Computed values

| formula | space group | functional | result |
|---|---|---|---|
| SbSc3 | Pmmn | DFT-r2SCAN | energy above hull 107 meV/atom; cohesive energy 4.22 eV/atom; states at Fermi level 0.60 per eV per atom; unenhanced Sommerfeld coefficient 5.68 mJ/(mol K²); density 4.74 g/cm³; formation energy with spin-orbit coupling -0.566 eV/atom |
| SeSiTe | C2/m | r²SCAN+rVV10 | energy above hull 112 meV/atom; cohesive energy 3.52 eV/atom; states at Fermi level 0.35 per eV per atom; unenhanced Sommerfeld coefficient 2.46 mJ/(mol K²); density 4.41 g/cm³; formation energy with spin-orbit coupling -0.182 eV/atom |
| O6OsPuRb | Imma | DFT-r2SCAN | energy above hull 110 meV/atom; cohesive energy 5.25 eV/atom; states at Fermi level 0.30 per eV per atom; unenhanced Sommerfeld coefficient 6.48 mJ/(mol K²); density 6.91 g/cm³; formation energy with spin-orbit coupling -2.060 eV/atom |
| InPt2Zr | Fm-3m | DFT-r2SCAN | energy above hull 58 meV/atom; cohesive energy 5.77 eV/atom; states at Fermi level 0.52 per eV per atom; unenhanced Sommerfeld coefficient 4.92 mJ/(mol K²); density 13.69 g/cm³; formation energy with spin-orbit coupling -0.878 eV/atom |
| Y3Mg2Au3In | Amm2 | DFT-r2SCAN | energy above hull 0.0 meV/atom; cohesive energy 3.96 eV/atom; states at Fermi level 0.64 per eV per atom; unenhanced Sommerfeld coefficient 13.59 mJ/(mol K²); density 8.31 g/cm³; formation energy with spin-orbit coupling -0.828 eV/atom |
| Cu3GeMg2 | P6_3/mmc | DFT-r2SCAN | energy above hull 0.0 meV/atom; cohesive energy 3.38 eV/atom; states at Fermi level 0.21 per eV per atom; unenhanced Sommerfeld coefficient 2.88 mJ/(mol K²); density 5.96 g/cm³ |
| Ca2Sb3Sr3 | P6_3/mcm | r²SCAN+rVV10 | energy above hull 15 meV/atom; cohesive energy 3.53 eV/atom; states at Fermi level 0.016 per eV per atom; unenhanced Sommerfeld coefficient 0.32 mJ/(mol K²); density 4.37 g/cm³; formation energy with spin-orbit coupling -1.197 eV/atom |
| Cu8In2Zn | Immm | DFT-r2SCAN | energy above hull 38 meV/atom; cohesive energy 3.41 eV/atom; states at Fermi level 0.28 per eV per atom; unenhanced Sommerfeld coefficient 7.4 mJ/(mol K²); density 8.79 g/cm³ |
| AuMgY4Zn2 | R-3m | DFT-r2SCAN | energy above hull 26 meV/atom; cohesive energy 3.52 eV/atom; states at Fermi level 0.67 per eV per atom; unenhanced Sommerfeld coefficient 12.64 mJ/(mol K²); density 6.17 g/cm³; formation energy with spin-orbit coupling -0.466 eV/atom |
| VMoPt2 | P4/mmm | DFT-r2SCAN | energy above hull 58 meV/atom; cohesive energy 5.87 eV/atom; states at Fermi level 0.68 per eV per atom; unenhanced Sommerfeld coefficient 6.44 mJ/(mol K²); density 15.16 g/cm³; formation energy with spin-orbit coupling -0.452 eV/atom |
| ScMgRuPt | F-43m | DFT-r2SCAN | energy above hull 70 meV/atom; cohesive energy 5.16 eV/atom; states at Fermi level 0.48 per eV per atom; unenhanced Sommerfeld coefficient 4.52 mJ/(mol K²); density 9.53 g/cm³; formation energy with spin-orbit coupling -0.715 eV/atom |
| GaPd3Pt | Pnma | DFT-r2SCAN | energy above hull 31 meV/atom; cohesive energy 4.54 eV/atom; states at Fermi level 0.77 per eV per atom; unenhanced Sommerfeld coefficient 9.05 mJ/(mol K²); density 13.06 g/cm³; formation energy with spin-orbit coupling -0.372 eV/atom |